Computed values

## Ba2 O5 Zr2 (space group P4/mmm, No. 123)
r2SCAN results
interband imaginary permittivity ε″ at 3 eV: 1.9
interband imaginary permittivity ε″ at 5 eV: 2.7